DFT results

GGA-PBEsol predicts that CsHgNO3Cl2 [P63/mmc] has a cell volume (Z = 2) of 347.1 Å³ and a volume per atom of 21.69 Å³.
PET-OMat-S (machine-learned potential) gives SnGaFe [F-43m] (remark: not the ground state) a cell volume (12 atoms) of 218.2 Å³.